Compound & Symmetry & Functional & Cell volume (hexagonal axes, Z = 3) [Å³] \\
\hline
O3-NaScO2 & R-3m & DFT-PBEsol & 139.1 \\